DFT (r2SCAN) run on TmNi4Au (F-43m), (110) surface, ending in TmNi2Au over 2 Ni finished: E_vac − E_F = 3.87 eV
SevenNet-l3i5 (machine-learned potential) run on Ti2AgH2 (I4/mmm), on the lattice of Ti2FeH2 finished: min. optical phonon freq. at Γ (imag. as negative) = 157.6 1/cm
DFT (r2SCAN) run on MoFe4Rh (F-43m) finished: electric field gradient V_zz at Mo = 0.00 ×10²¹ V/m², electric field gradient V_zz at Fe = -5.34 ×10²¹ V/m², quadrupole asymmetry parameter for iron = 0.00, electric field gradient V_zz at Rh = 0.00 ×10²¹ V/m²
hybrid DFT (HSE06) run on Sr2TiO(PO4)2 (Cc, #9), Cl_{O}, Wyckoff position 4a (0.0, 0.21, 0.0) (remark: further charges may be stable) finished: (0/1+) CTL above the VBM = 3.65 eV, (0/1+) CTL below the CBM = 0.89 eV
DFT (r2SCAN) run on PdGa6Al (C2/m) finished: Al 3p orbital occupancy per atom = 2.0, Al 3p-band center vs. E_F (occupied states) = -5.17 eV
DFT (r2SCAN) run on CsBiS2 (R3m, #160) finished: theoretical energy gap = 1.52 eV; vs lab value: CsBiS2 (β, CsSbS2 type, P21/c): band gap = 1.43 eV
hybrid DFT (HSE06) run on BaCuZnSn (R3m, #160) finished: near-Fermi-level density of states (DOS, window half-width ≈ 0.2 eV) = 0.544 states/eV per atom, average electron speed at the Fermi level = 5.075 10⁵ m/s
DFT (r2SCAN) run on Ba3Sc4O9 (R-3, #148) finished: optical permittivity ε_opt = 4.33, ε_ion = 21.3, refractive index = 2.08, birefringence Δn = 0.055, sub-bandgap reflectance = 0.123, electronic contribution to the polarizability = 28.9 Å³ per formula unit